Simulation summary

Crystal	Space group	Theory	Remark	Excess enthalpy over a mechanical mixture of P4/mmm MoIr and P4/mmm MoRh [meV/atom]
tetragonal Mo₄IrRh₃	No. 139	BLYP	doubtful: it includes the strain energy of another functional's geometry	-5.051